1. tetragonal AgMn$_{2}$TlTe$_{4}$ in I$\bar{4}$2m, No. 121: DFT-r2SCAN lowest optical phonon at the zone centre (negative if imaginary) 36.33 cm⁻¹